First-principles data

| Compound | Space group | Functional | Result |
|---|---|---|---|
| tetragonal ZnPd₅S | P4/mmm | DFT-r2SCAN | cell volume V (7 atoms) 104.3 Å³ |
| orthorhombic SnZn₂GeN₄ | Pmn2₁ | DFT-PBEsol | cell volume V 196.8 Å³; number of formula units Z 2 |
| rhombohedral PbSi₃CGe₃ | R3m | DFT-PBEsol | conventional cell volume (hexagonal axes, Z = 3) 480.7 Å³; volume per atom 20.03 Å³ |
| tetragonal AlPb₂F₄ | I4/mmm | DFT-r2SCAN | unit-cell volume 234.4 Å³; number of atoms in the cell 14 |
| Cr2MoAsO8 | Immm | DFT-r2SCAN | volume of the conventional unit cell (24 atoms) 240.0 Å³ |
| orthorhombic SnCdCu₂Te₂Se₂ | Fmm2 | r²SCAN+rVV10 | unit cell volume 860.5 Å³; number of formula units Z 4; volume per atom 26.89 Å³ |
| tetragonal Nb₃As | P4₂/n | DFT-r2SCAN | volume of the conventional unit cell 555.5 Å³; number of atoms in the cell 32 |
| tetragonal CuNaS | P4/nmm | DFT (LDA) | cell volume (6 atoms) 93.82 Å³ |
| cubic Laves phase Co₂Sc | - | BEEF-vdW | volume of the conventional unit cell (Z = 8) 334.3 Å³ |
| trigonal ZrPaCrO₆ | P3̄1c | r²SCAN+U | conventional cell volume (18 atoms) 223.9 Å³ |
| monoclinic Sn₂TiWSe₈ | C2/m | DFT-r2SCAN | conventional cell volume (Z = 2) 616.9 Å³; volume per atom 25.71 Å³ |
| tetragonal Sn₃CuO₄ | P4mm | rev-vdW-DF2 | conventional cell volume 134.1 Å³; number of atoms in the cell 8 |
| rhombohedral BiAu₃Na₂RbSb | R3m | DFT (LDA) | unit cell volume (hexagonal axes) 601.8 Å³; number of formula units Z 3; volume per atom 25.08 Å³ |
| monoclinic Al₂CoSi₂ | C2/m | DFT-PBEsol | cell volume V 278.9 Å³; number of atoms in the cell 20 |
| orthorhombic Ir₄Nb₃TaLa₂ | C222 | PET-OMat-S (machine-learned potential) | volume of the unit cell (20 atoms) 430.9 Å³; volume per atom 21.54 Å³ |
| orthorhombic VTaB₃ | Cmcm | DFT-r2SCAN | volume of the conventional unit cell 182.0 Å³; number of atoms in the cell 20 |
| cubic Co₇Fe | Fm3̄m | DFT-r2SCAN | unit cell volume 349.1 Å³; number of atoms in the cell 32; volume per atom 10.91 Å³ |
| SrYbMg4Bi4 | C2/m | DFT-PBEsol | unit cell volume (20 atoms) 601.3 Å³ |
| Pd3PtB2 | P21 | DFT-r2SCAN | cell volume 153.7 Å³; number of atoms in the cell 12 |
| BiAsS3 | Pnma | DFT-r2SCAN | volume of the conventional unit cell 495.2 Å³; number of atoms in the cell 20 |
| tetragonal MgSrSF₂ | P4mm | AM05 | unit cell volume 87.47 Å³; number of atoms in the cell 5 |
| trigonal Al₃Ga₅P₅As₃ | P3m1 | GAM | cell volume 352.5 Å³; number of formula units Z 1 |
| cubic perovskite ZrBaO₃ | - | DFT-r2SCAN | unit cell volume (5 atoms) 74.42 Å³; volume per atom 14.88 Å³ |
| HfRhPt | Imm2 | AM05 | cell volume 96.10 Å³; number of formula units Z 2 |